Formula & Space group & Theory & Cell volume (20 atoms) [Å³] \\
\hline
NaSmCoWO$_6$ & P2$_1$, monoclinic & r2SCAN+U & 235.0 \\